{"formula": "trigonal BN2Sc", "sg": "P3m1", "xc": "PET-OMAD-S (machine-learned potential)", "cell volume (Z = 1) [Å³]": 39.86}
{"formula": "hexagonal Ag3Ca3P2Sb", "sg": "P-6", "xc": "DFT-PBE", "volume of the conventional unit cell [Å³]": 197.0, "number of formula units Z": 1, "volume per atom [Å³]": 21.88}